PrPd2Ga2 (space group P4/nmm) by DFT (r2SCAN) → unit-cell volume (10 atoms) 192.2 Å³
Na1 Sn3 (space group Pm-3m) by PET-MAD-S 1.6 (machine-learned potential) → unit-cell volume (Z = 1) 104.3 Å³